Calculated properties

Within r2SCAN, CaCu3Zn2 (space group P6/mmm, no. 191) is found to have a density of 6.41 g/cm³, an energy above competing phases of 0 meV/atom, a cohesive energy of 2.98 eV/atom and a states at Fermi level of 0.35 per eV per atom.

lead bromide iodide (space group P-3m1, no. 164) was studied in r²SCAN+rVV10, where its volume equals 38.6 Å³ per atom.

In the lab, Sr3GaN3 (P63/m) shows a density of 4.616 g/cm³ (hexagonal, 235 K, calculated from X-ray cell). Sr3GaN3 (space group P63/m) was studied in r²SCAN+rVV10, where its density equals 4.69 g/cm³, its energy above competing phases equals -27 meV/atom and its cohesive energy equals 4.18 eV/atom.

AlB2-type ZrB2 (space group P6/mmm) was studied in r2SCAN, where its density of states within about 0.4 eV of the Fermi level equals 0.090 states/eV per atom.

PbSn3O8 (space group Pmn21, no. 31) was studied in r²SCAN+rVV10, where its density equals 7.67 g/cm³ and its cohesive energy equals 4.74 eV/atom.

Within r2SCAN, Ag2MnSnTe4 (space group I-42m) is found to have a largest atomic moment of 4.39 μB and a magnetisation of 0.00 T.

Within r2SCAN, Cs2BiTaO6 (space group Fm-3m, no. 225) is found to have a net magnetic moment of 0.00 μB per atom.

Within r2SCAN, Pb4Cu3OsO12 (space group R3, no. 146) is found to have a net magnetic moment of 0.01 μB per atom.

Within r2SCAN, LuGaF6 (space group Fm-3m, no. 225) is found to have a formation energy of -3.62 eV per atom.

Within G0W0 from r²SCAN, NaBaSb (space group P-62m) is found to have a calculated band gap by G0W0 to which the spectrum is moved of 1.70 eV and a calculated band gap by G0W0 of 1.70 eV.

Within r2SCAN, Li3BiBrCl5 (space group P1, no. 1) is found to have an electronic permittivity of 3.47, a lowest optical vibration at Γ of 62 cm⁻¹, a highest vibration at Γ, with the longitudinal shift of 346 cm⁻¹ and a mean frequency of the polar vibrations of 107 cm⁻¹.

Experimentally, unstrained ScN (Fm-3m) has a band gap of 0.9 eV. rock-salt scandium nitride (+3% biaxial strain in the (111) plane) was studied in LDA, where its calculated band gap equals 0.00 eV.